First-principles data

| formula | space group | theory | result |
|---|---|---|---|
| cubic Ga$_{2}$Ti$_{6}$N | Fm$\bar{3}$m | MACE-MPA-0 (machine-learned potential) | unit-cell volume 540.1 Å³; number of atoms in the cell 36 |
| trigonal Al$_{2}$Ni$_{4}$Ti$_{3}$ | P$\bar{3}$m1 | DFT (r2SCAN) | unit-cell volume (Z = 1) 116.5 Å³; volume per atom 12.95 Å³ |
| triclinic Hf$_{7}$CaO$_{15}$ | P$\bar{1}$ | DFT (r2SCAN) | unit-cell volume 542.8 Å³; number of formula units Z 2 |
| tetragonal Ni$_{2}$PdRuSi$_{8}$ | P4/mmm | hybrid DFT (HSE06) | unit-cell volume (Z = 1) 168.3 Å³ |